Computed values

According to r2SCAN, the (110) face of niobium chromium nitride Nb3Cr3N (Fd-3m) (2 Nb termination above CrN) has a work function of 3.9 eV.
According to r²SCAN with HSE06 band edges, interstitial H in Ca2SiB2O7 (P-421m) (in the growth that favours it most) has a formation energy with Fermi level in mid gap of 2.00 eV.
According to HSE06 with spin–orbit coupling, 2H-Ge0.5Si0.5 has a undoped carriers of each sign (600 K) of 8.1e+15 per cm³ and a undoped carriers of each sign (900 K) of 3.3e+17 per cm³.
According to r2SCAN, the lanthanum copper oxide LaCu2O4 (I4_1/a) has a highest mode slope of 4.5 cm-1/GPa, a highest mode Gruneisen parameter of 1.13, a least Gruneisen parameter of modes from 50 cm-1 of -0.07 and a bulk modulus of 153 GPa.